Q: What does r2SCAN give for trigonal Zr13Rh7 (P3m1)?
A: The Fermi velocity is 1.25 10⁵ m/s.

Task: estimate the r2SCAN result for D024 ThPd3.
Answer: Fermi velocity 5.52 10⁵ m/s